thallium scandium protactinium sulfide Tl<sub>3</sub>Sc<sub>3</sub>PaS<sub>8</sub> (R-3m) / r2SCAN+rVV10 / energy offset ΔE to the next same-spin valence band 1.14 eV